At the r²SCAN level, Y6GaAs2Se3 (C2/m) shows a modulus of rigidity (G) of 48.2 GPa, an elastic modulus of 119 GPa, a Poisson's ratio ν of 0.24, a density of 5.55 g/cc, a bulk modulus of elasticity of 75.4 GPa and an A^U of 0.75.